crystal	theory	remark	result
melt-quenched amorphous SiC₀.₈₂₅N₀.₆₇₅ (mass density 2.444 g cm⁻³)	r2SCAN+rVV10	a learned potential made the glass	Young's modulus 183 GPa; average CN 3.37; average bond distance 1.792 angstrom; formation energy relative to the pure elements -0.160 eV per atom; P -6.3 GPa
amorphous C42H36Si22 at 2.080 g/cm³	r2SCAN+rVV10	a learned potential made the glass	Young's modulus 134.033 GPa; average bond distance 1.829 angstrom; formation energy relative to the pure elements 0.059 eV per atom; P -0.439 GPa